Simulation summary

[PBEsol] hexagonal SnNi3: lattice constant a = 5.231 Å, lattice constant c = 4.193 Å, density = 9.853 g/cm³, mean distance to the nearest neighbour = 2.532 Å [observed: a = 5.295 Å (LT, XRD)]
[r2SCAN] Cs2PtHgCd in Immm: volume = 34.4 Å³ per atom
[r2SCAN] AuGa2 in Fm-3m, at 10 GPa: lowest optical phonon at the zone centre (negative if imaginary) = 167.4 cm⁻¹, electron-phonon coupling constant λ = 0.681, electrons' mean free path at 300 K = 9.275 nm [observed: AuGa2 (fluorite, Fm-3m) at ambient pressure: electron–phonon coupling constant 0.442 (single crystal, by McMillan's formula, from measured Tc, assuming mu* = 0.1)]
[PBE] trigonal SnAl4Ni4Si in P3m1, no. 156: computed band gap = 0.00 eV
[r2SCAN] tetragonal CsFe2P2O8 in I-4, no. 82: energy of formation = -2.14 eV per atom
[LDA] rorisite (CaFCl), (001) in-plane biaxial strain of +1.5%: mean electron mass = 0.63 electron masses
[HSE06] (001) rock-salt rubidium bromide surface, 6.8 Å thin film: computed band gap = 5.34 eV [observed: bulk RbBr (rocksalt, Fm-3m): band gap 7.4 eV]
[PBE] orthorhombic CuGd2RbS4 in Cmcm, no. 63: energy of formation = -1.68 eV per atom
[r2SCAN] rhombohedral Cd6Cs2As5 in R-3m, no. 166: volume = 29.3 Å³ per atom
[r2SCANh] cubic WLiRbO4 in F-43m, no. 216: computed band gap = 5.54 eV
[r2SCAN+U] orthorhombic CoRbF4 in Cmcm, no. 63: computed band gap = 2.79 eV
[HSE06] HgZnTe2 in P3m1, (11-20) surface, 8.9 Å film: surface ionization energy = 5.67 eV
[RPBE] orthorhombic InSc3N4 in Cmmm, no. 65: computed smallest direct gap = 0.818 eV
[r2SCAN] hexagonal ZrHf4S3 in P-6m2, no. 187: density = 9.84 g/cm³, cohesive energy = 6.34 eV/atom, states at Fermi level = 0.391 per eV per atom
[PBEsol] AuCu3-type In3Y, (001) in-plane biaxial strain of +0.5%: resistivity times mean free path, ρλ (in the basal plane) = 11.41 10⁻¹⁶ Ω m², resistivity times mean free path, ρλ (along c) = 10.18 10⁻¹⁶ Ω m², energy relative to the unstrained cell = 0.487 meV/atom, mean in-plane stress, positive in tension = 0.647 GPa
[Boltzmann equation in PET-MAD, on a structure that the potential relaxed and DFT didn't] hexagonal SnNaP in P6_3mc, no. 186, temperature: 300: mean lattice thermal conductivity at 300 K by the Boltzmann equation in a learned potential = 5.24 W/(m K), lattice thermal conductivity in its best direction at 300 K by the Boltzmann equation in a learned potential = 6.73 W/(m K), lattice thermal conductivity in its worst direction at 300 K by the Boltzmann equation in a learned potential = 2.25 W/(m K), ratio of the best direction's lattice thermal conductivity to the worst's at 300 K by the Boltzmann equation in a learned potential = 2.99, mean lattice thermal conductivity with one isotope of each element at 300 K by the Boltzmann equation in a learned potential = 5.57 W/(m K), mean width of the phonons, as a share of their frequency, at 300 K by the Boltzmann equation in a learned potential = 2.8 %
[r2SCAN] double perovskite NbLa2LiO6: density = 6.10 g/cm³, energy above competing phases = 5 meV/atom, cohesive energy = 6.61 eV/atom
[HSE06] rhombohedral RbLaC2N4 in R-3m, no. 166: computed band gap = 4.20 eV
[r2SCAN] monoclinic Mn4PN5 in C2, no. 5: net moment = 0.00 μB per atom
[PBEsol+D3(BJ)] GaSe (gallium selenide), two-dimensional crystal, two monolayers stacked with a 180° twist, selenium above gallium: binding energy of the two layers = 0.459 J/m²
[a learned potential, Reuss's bound at 300 K, on a structure that the potential relaxed and DFT didn't] La4Ga3 in I-43d: Reuss bulk modulus at 300 K by a learned potential = 48.2 GPa
[r2SCAN+rVV10] hexagonal Hf2CoTe2 in P6_3/mmc, no. 194: highest plasma frequency of any direction = 2.72 eV, difference between the highest and the lowest plasma frequency = 0.85 eV
[PBEsol] orthorhombic NbRuK2O6 in Imma, no. 74: density = 4.31 g/cm³
[r2SCAN+rVV10, an upper bound] monoclinic ferroelectric tin thiohypodiphosphate: depth of the polar well = 3.5 meV per atom, barrier to reversing the polarisation = 7.1 meV per atom
[GW (G0W0@PBEsol)] orthorhombic InI (indium(I) iodide) in Cmcm, no. 63: computed smallest direct gap = 1.570 eV
[MACE-MPA-0 (machine-learned potential)] MoSi2-type PdTi2 in I4/mmm, no. 139, (001) in-plane biaxial strain of +0.75%: energy relative to the unstrained cell = 0.838 meV/atom, mean in-plane stress, positive in tension = 1.127 GPa
[r2SCAN] trigonal TiHf2N3 in P-3m1, no. 164: resistivity times mean free path, ρλ (along c) = 9.414 10⁻¹⁶ Ω m²
[HSE06] rhombohedral Cd3TeO6 (cadmium orthotellurate) in R3, no. 146: computed least direct gap = 2.35 eV
[linear response in PBEsol] rhombohedral ZrYAs2 in R-3m, no. 166: electron-phonon coupling λ = 0.41
[VASP (PBE, k-mesh)] OV⁰ in 3C-SiC with side C: zero-phonon line = 0.9537 eV, Huang-Rhys factor S = 1.89, radiative lifetime = 99.0 ns
[PBE] Ti4Fe3 in P6/mmm: volume = 14.0 Å³ per atom
[r2SCAN] rhombohedral SbGaP2 in R3m, no. 160: energy of formation = -0.01 eV per atom